Calculated properties

When chalcopyrite AlCuS2 is calculated with r2SCAN with independent particles and HSE06's gap, where absorption reaches 1 per μm, the optical absorption edge taken at α = 1 μm⁻¹ is 3.33 eV. We ran r2SCAN with independent particles and HSE06's gap, where absorption reaches 1 per μm on Al3As2CuSe2 (P-4m2) (gap: HSE06, wavelength: 1550, thickness: 500) and found that its optical absorption edge taken at α = 1 μm⁻¹ is 2.24 eV. When chalcopyrite CdSnP2 (I-42d) is calculated with r2SCAN with independent particles and HSE06's gap, where absorption reaches 1 per μm, the optical absorption edge taken at α = 1 μm⁻¹ is 1.33 eV. When Al2Se5 (C2/m) is calculated with r2SCAN with independent particles and HSE06's gap, where absorption reaches 1 per μm (remark: by direct transitions alone, 0.48 eV above the indirect gap), the optical absorption edge taken at α = 1 μm⁻¹ is 2.47 eV.